First-principles data

Rh2O3 (R-3c), at 600 K
functional: r²SCAN
lattice thermal conductivity (kL): 27 W/m·K
isotope-pure lattice thermal conductivity (LTC): 27 W/m·K
phonon thermal conductivity for a grain size of 100 nm: 15 W/m·K
phonon thermal diffusivity Dph: 7.5 mm²/s
isochoric heat capacity Cv: 3.57 MJ/(m³ K)
anharmonic linewidth/frequency (heat-capacity-weighted, %): 0.92

Cs₂Y₂UTe₆ (C2/m, no. 12)
functional: r2SCAN+rVV10
DOS effective mass md* of the conduction band: 6.3 m0
electron effective density of states (Nc) at 300 K: 3.9e+20 per cm³
energy of the next same-spin conduction band above the lowest conduction band: 0.01 eV
effective mass of holes: 9.6 m0
valence-band density-of-states effective mass: 9.6 m0
valence-band effective DOS at 300 K: 7.5e+20 per cm³

MgCoCl₄·8H₂O (P1̄, no. 2)
functional: r2SCAN+U+rVV10
DOS effective mass md* of the conduction band: 24 m0
electron effective density of states (Nc) at 300 K: 3e+21 per cm³
energy of the next same-spin conduction band above the lowest conduction band: 0.78 eV
effective mass of holes: 28 m0
valence-band density-of-states effective mass: 14 m0
valence-band effective DOS at 300 K: 1.3e+21 per cm³

ordered BaZn₂Al₀.₅Ga₀.₅Ge (Amm2, no. 38)
functional: HSE06
DOS within ~0.2 eV of EF: 0.288 states/eV per atom

P6₃mc InN(101̄0)/I4̄2m Cu₂HgGeS₄(001) heterojunction
functional: r2SCAN+rVV10 with HSE06 band edges
band offset VBM(InN) − VBM(Cu₂HgGeS₄): -0.31 eV
band offset CBM(InN) − CBM(Cu₂HgGeS₄): -0.71 eV

Ag₂PbO₂ (C2/c, no. 15), hole carriers
functional: HSE06 with spin–orbit coupling
S (300 K, doping 1e+18 cm⁻³): 632 uV/K
S (300 K, doping 1e+19 cm⁻³): 434 uV/K
S (300 K, doping 1e+20 cm⁻³): 240 uV/K
S (300 K, doping 1e+21 cm⁻³): 72 uV/K

Ca₂Cu₂BiAs (P6̄m2, no. 187)
functional: HISS
remark: doubtful
computed smallest direct gap: 0.435 eV

CaZn₂Sn₂ (P2₁/m, no. 11)
functional: r²SCAN
imaginary dielectric function ε2 (interband only) at 3 eV: 23
imaginary dielectric function ε2 (interband only) at 5 eV: 4.9